Simulation summary

According to r²SCAN+rVV10 with HSE06 band edges, an Ag monovacancy (VAg) in AgCsCl$_2$ in Cmcm (remark: further charges may be stable) has a (0/-) CTL above the VBM of 1.09 eV and a (0/-) CTL below the CBM of 2.70 eV.

According to r2SCAN, CuNiNb in Imm2 has a spectral reflectance R(λ) at 450 nm of 58 %, a spectral reflectance R(λ) at 550 nm of 53 %, a spectral reflectance R(λ) at 633 nm of 54 % and a spectral reflectance R(λ) at 650 nm of 55 %.